LiScNiPb (No. 216); r2SCAN shifted to the HSE06 gap; long-wavelength limit of the optical refractive index n_∞ 4.69; high-frequency dielectric constant 22.0; refractive index at 589 nm 5.17; lowest photon energy with direct absorption coefficient α_dir ≥ 1 μm⁻¹ 1.06 eV; calculated energy difference ΔE (absorption onset minus band gap) 0.56 eV; lowest photon energy with direct absorption coefficient α_dir ≥ 10 μm⁻¹ 1.08 eV
CsK2PbCl5 (Immm); r2SCAN shifted to the HSE06 gap + spin-orbit coupling; long-wavelength limit of the optical refractive index n_∞ 1.73; high-frequency dielectric constant 3.01; refractive index at 589 nm 1.80; static electronic birefringence 0.092; birefringence value (Δn) at λ = 589 nm 0.143; reciprocal dispersive power 13
NaLiTeSe3 (No. 11); r2SCAN+rVV10 shifted to the HSE06 gap; long-wavelength limit of the optical refractive index n_∞ 3.33; high-frequency dielectric constant 11.1; refractive index at 589 nm 3.97; static electronic birefringence 0.509; birefringence value (Δn) at λ = 589 nm 0.815; lowest photon energy with direct absorption coefficient α_dir ≥ 1 μm⁻¹ 1.39 eV
KLaPuBr6 (P-31c); r2SCAN+rVV10 shifted to the HSE06 gap; long-wavelength limit of the optical refractive index n_∞ 1.94; high-frequency dielectric constant 3.77; refractive index at 589 nm 1.85; static electronic birefringence 0.228; birefringence value (Δn) at λ = 589 nm 0.137; lowest photon energy with direct absorption coefficient α_dir ≥ 1 μm⁻¹ 1.54 eV